DFT results

[r2SCAN+rVV10] MgGa2Se4 (I-4): electron DOS mass m_de = 0.21 mₑ, CB effective density of states at room temperature = 2.5e+18 cm^-3, CB1–CB2 separation = 0.72 eV, hole eff. mass = 1.1 mₑ, hole density-of-states effective mass = 4.1 mₑ, N_v at room temperature = 2.1e+20 cm^-3
[r2SCAN+rVV10] CsCuCdS2 (Cmme): electron DOS mass m_de = 0.47 mₑ, CB effective density of states at room temperature = 8.2e+18 cm^-3, CB1–CB2 separation = 0.18 eV, hole eff. mass = 1.8 mₑ, hole density-of-states effective mass = 1.7 mₑ, N_v at room temperature = 5.6e+19 cm^-3
[r2SCAN+rVV10] AgCmTe2 (P-421m): electron DOS mass m_de = 0.70 mₑ, CB effective density of states at room temperature = 1.5e+19 cm^-3, separation between the lowest conduction band and the next one of the same spin = 0.03 eV, hole eff. mass = 0.50 mₑ, hole density-of-states effective mass = 0.52 mₑ, N_v at room temperature = 9.4e+18 cm^-3
[r2SCAN+rVV10] Ba4P2S (Fd-3m): electron DOS mass m_de = 0.49 mₑ, CB effective density of states at room temperature = 8.5e+18 cm^-3, CB1–CB2 separation = 0.45 eV, hole eff. mass = 5.4 mₑ, hole density-of-states effective mass = 7.4 mₑ, N_v at room temperature = 5e+20 cm^-3
[r2SCAN+rVV10] KTmCdBr6 (P-31c): electron DOS mass m_de = 0.86 mₑ, CB effective density of states at room temperature = 2e+19 cm^-3, CB1–CB2 separation = 0.00 eV, hole eff. mass = 5.3 mₑ, hole density-of-states effective mass = 11 mₑ, N_v at room temperature = 9.1e+20 cm^-3
[r2SCAN+rVV10] RbMnAlTe3 (Cmcm): electron DOS mass m_de = 0.61 mₑ, CB effective density of states at room temperature = 1.2e+19 cm^-3, separation between the lowest conduction band and the next one of the same spin = 0.34 eV, hole eff. mass = 0.64 mₑ, hole density-of-states effective mass = 2.1 mₑ, N_v at room temperature = 7.8e+19 cm^-3
[DFT-r2SCAN] Rb3SeF7 (P4/mbm): electron DOS mass m_de = 6.5 mₑ, CB effective density of states at room temperature = 4.1e+20 cm^-3, CB1–CB2 separation = 0.00 eV, hole eff. mass = 14 mₑ, hole density-of-states effective mass = 10 mₑ, N_v at room temperature = 8.4e+20 cm^-3
[r2SCAN+U] Ca3Y9Al18CrSiO48 (P1): electron DOS mass m_de = 14 mₑ, CB effective density of states at room temperature = 1.3e+21 cm^-3, separation between the lowest conduction band and the next one of the same spin = 0.00 eV, energy distance to the bottom of the conduction band of opposite spin = 1.14 eV, hole eff. mass = 15 mₑ, hole density-of-states effective mass = 6.0 mₑ
[r2SCAN+rVV10] CsRb4CuSb2 (R-3m): electron DOS mass m_de = 0.22 mₑ, CB effective density of states at room temperature = 2.6e+18 cm^-3, CB1–CB2 separation = 1.03 eV, hole eff. mass = 1.3 mₑ, hole density-of-states effective mass = 4.4 mₑ, N_v at room temperature = 2.4e+20 cm^-3
[r2SCAN+rVV10] Cs3Sr2Br4Cl3 (Imm2): electron DOS mass m_de = 0.41 mₑ, CB effective density of states at room temperature = 6.5e+18 cm^-3, CB1–CB2 separation = 0.51 eV, hole eff. mass = 8.3 mₑ, hole density-of-states effective mass = 9.9 mₑ, N_v at room temperature = 7.8e+20 cm^-3
[DFT-r2SCAN] BaSrAmSbO6 (P-1): electron DOS mass m_de = 5.9 mₑ, CB effective density of states at room temperature = 3.6e+20 cm^-3, separation between the lowest conduction band and the next one of the same spin = 0.00 eV, energy distance to the bottom of the conduction band of opposite spin = 1.52 eV, hole eff. mass = 3.7 mₑ, hole density-of-states effective mass = 2.2 mₑ
[r2SCAN+rVV10] C16H8O8Th (C2/c): electron DOS mass m_de = 1.5 mₑ, CB effective density of states at room temperature = 4.5e+19 cm^-3, CB1–CB2 separation = 0.13 eV, hole eff. mass = 3.6 mₑ, hole density-of-states effective mass = 4.2 mₑ, N_v at room temperature = 2.1e+20 cm^-3
[DFT-r2SCAN] Li4TiSe4 (I-42m): electron DOS mass m_de = 1.6 mₑ, CB effective density of states at room temperature = 5e+19 cm^-3, CB1–CB2 separation = 0.06 eV, hole eff. mass = 2.3 mₑ, hole density-of-states effective mass = 4.6 mₑ, N_v at room temperature = 2.5e+20 cm^-3
[DFT-r2SCAN] Ca2NF (Fd-3m): electron DOS mass m_de = 0.49 mₑ, CB effective density of states at room temperature = 8.7e+18 cm^-3, CB1–CB2 separation = 0.44 eV, hole eff. mass = 6.4 mₑ, hole density-of-states effective mass = 24 mₑ, N_v at room temperature = 3e+21 cm^-3
[DFT-r2SCAN] NaMgCuH4 (P21/m): electron DOS mass m_de = 1.5 mₑ, CB effective density of states at room temperature = 4.8e+19 cm^-3, CB1–CB2 separation = 0.00 eV, hole eff. mass = 1.2 mₑ, hole density-of-states effective mass = 3.5 mₑ, N_v at room temperature = 1.6e+20 cm^-3
[r2SCAN+rVV10] C12H10ClFN2O2 (P-1): electron DOS mass m_de = 6.2 mₑ, CB effective density of states at room temperature = 3.9e+20 cm^-3, CB1–CB2 separation = 0.01 eV, hole eff. mass = 15 mₑ, hole density-of-states effective mass = 11 mₑ, N_v at room temperature = 8.7e+20 cm^-3
[r2SCAN+U] LiBaCoF6 (P21/c): electron DOS mass m_de = 41 mₑ, CB effective density of states at room temperature = 6.7e+21 cm^-3, separation between the lowest conduction band and the next one of the same spin = 0.00 eV, hole eff. mass = 43 mₑ, hole density-of-states effective mass = 19 mₑ, N_v at room temperature = 2.1e+21 cm^-3
[r2SCAN+rVV10] TlAg2AsCl6 (R3): electron DOS mass m_de = 1.4 mₑ, CB effective density of states at room temperature = 4e+19 cm^-3, CB1–CB2 separation = 0.16 eV, hole eff. mass = 2.0 mₑ, hole density-of-states effective mass = 5.6 mₑ, N_v at room temperature = 3.3e+20 cm^-3
[r2SCAN+U] Ra2CuMn(P2O7)2 (P1): electron DOS mass m_de = 15 mₑ, CB effective density of states at room temperature = 1.5e+21 cm^-3, separation between the lowest conduction band and the next one of the same spin = 3.35 eV, hole density-of-states effective mass = 19 mₑ, N_v at room temperature = 2.1e+21 cm^-3, splitting between the top valence band and the next same-spin band = 0.90 eV
[DFT-r2SCAN] orthorhombic Ru2Si3: electron DOS mass m_de = 1.7 mₑ, CB effective density of states at room temperature = 5.5e+19 cm^-3, CB1–CB2 separation = 0.00 eV, hole eff. mass = 0.30 mₑ, hole density-of-states effective mass = 0.34 mₑ, N_v at room temperature = 5e+18 cm^-3 [measured: hole mass = 7.5 m_e (orthorhombic, Hall mobility and Seebeck)]
[DFT-r2SCAN] Ca2CeHfP4 (P2/m): electron DOS mass m_de = 0.55 mₑ, CB effective density of states at room temperature = 1e+19 cm^-3, CB1–CB2 separation = 0.01 eV, hole eff. mass = 0.69 mₑ, hole density-of-states effective mass = 0.90 mₑ, N_v at room temperature = 2.2e+19 cm^-3
[r2SCAN+U] Co4Nb2O9 (P-3c1): electron DOS mass m_de = 9.4 mₑ, CB effective density of states at room temperature = 7.2e+20 cm^-3, separation between the lowest conduction band and the next one of the same spin = 0.00 eV, hole eff. mass = 22 mₑ, hole density-of-states effective mass = 22 mₑ, N_v at room temperature = 2.5e+21 cm^-3
[r2SCAN+rVV10] La3BiSe6 (Cmc21): electron DOS mass m_de = 1.6 mₑ, CB effective density of states at room temperature = 5.3e+19 cm^-3, CB1–CB2 separation = 0.29 eV, hole eff. mass = 1.9 mₑ, hole density-of-states effective mass = 3.8 mₑ, N_v at room temperature = 1.9e+20 cm^-3
[DFT-r2SCAN] SrAl2B28 (P1): electron DOS mass m_de = 1.2 mₑ, CB effective density of states at room temperature = 3.4e+19 cm^-3, CB1–CB2 separation = 0.81 eV, hole eff. mass = 1.3 mₑ, hole density-of-states effective mass = 2.7 mₑ, N_v at room temperature = 1.1e+20 cm^-3